Calculated properties

r²SCAN gives La2Pt2Cu [Immm] a colour CIELAB (L*) of 74, a colour CIELAB (a*) of 3, a colour CIELAB (b*) of 4 and a colour CIELAB (C*) of 4.
PET-OMat-S (machine-learned potential) predicts that In₂GeS₄ [I4̄m2] has a volume of 22.3 Å³/atom.
r2SCAN+rVV10 predicts that amorphous Si68Ca20B12 oxynitride with 60% N (remark: a learned potential made the glass) has an electronic dielectric constant of 3.38 and a static dielectric constant of 8.99.
r²SCAN predicts that SrGe5 [Imma] has a unscreened plasma energy of free electrons of 5.23 eV, a least unscreened plasma energy over polarisations of 2.19 eV, a lowest plasmon of 14.40 eV, a sunlight absorbed by an opaque piece of 38 %, a daylight through a 10 nm film of 14 % and a width of hyperbolic range of 0.42 eV.
r²SCAN gives KRaBiO₄ [I4mm] a mean Bader basin volume (K) of 19.5 Å³, a mean Bader basin volume (Ra) of 28.5 Å³, a mean Bader basin volume (Bi) of 12.5 Å³ and a mean Bader basin volume (O) of 15.9 Å³.
PBEsol gives CsCl-type PdIn a density of states within about 0.2 eV of the Fermi level of 0.345 states/eV per atom, a mean Fermi velocity of 10.05 10⁵ m/s, a shear modulus (Hill average) of 33.46 GPa, a Young's modulus (Hill average) of 92.84 GPa, an elastic constant C11 of 157.2 GPa and an elastic constant C12 of 127.3 GPa.
r²SCAN gives MoRu₃P₂ [Pmc2₁] a shear modulus of 124 GPa, a Young's modulus of 323 GPa, a Poisson ratio of 0.30, a density of 9.61 g/cm³, a hydrostatic bulk modulus of 270 GPa and a universal anisotropy index of 0.34.
HSE06 gives La7Al5Ti3O24 [R3] a volume of 11.4 Å³/atom.
r²SCAN predicts that SrPdF₆ [R3̄] has an elastic constant (C15) of 11.7 GPa.
r2SCAN + SOC predicts that negative charge carriers (e⁻) in Ag₃InGa₂Se₆ [I4̄] (remark: The undoped crystal's own electrons and holes change the coefficient by 10 μV/K or more up to 10¹⁸ per cm³ at 900 K, and the second set's often at heavier doping and lower temperature too. Those values hang on the gap, and on giving electrons and holes the same relaxation time. r2SCAN usually makes a gap too narrow. HSE06 gives these bands a gap of 1.21 eV) has a Seebeck coefficient at 900 K (doping 1e+18 per cm³) of -326 μV/K, a Seebeck coefficient at 900 K (doping 1e+19 per cm³) of -171 μV/K and a Seebeck coefficient at 900 K (doping 1e+20 per cm³) of -59 μV/K.
r2SCAN+rVV10 gives Cs₂UAs₂S₆ [C2/m] an energy above hull of 98 meV/atom, a cohesive energy of 3.91 eV/atom, a density of 4.08 g/cm³ and a formation energy with spin-orbit coupling of -1.004 eV/atom.
r²SCAN gives ZrNiGe half-Heusler a mean Bader basin volume (Zr) of 14.0 Å³, a mean Bader basin volume (Ni) of 15.4 Å³ and a mean Bader basin volume (Ge) of 20.8 Å³.
r²SCAN gives BaMnTaN₃ [I4mm] a density of 7.37 g/cm³, an energy above competing phases of 2 meV/atom and a cohesive energy of 5.71 eV/atom.
r²SCAN gives ZrIr [P2₁/m] a permittivity at 633 nm (ε1) of 2.1 and a permittivity at 633 nm (ε2) of 23.
r2SCAN, from the optical spectrum predicts that Rb₆K₆WO₆ [R3̄] has a plasma energy of the free electrons of 2.02 eV.
r2SCAN+rVV10 with HSE06 band edges gives BaMg₂Bi₂(0001) [P3̄m1]/BN(0001) [P6₃/mmc] a valence offset (film less substrate) of 3.51 eV and a conduction offset (film less substrate) of -1.43 eV.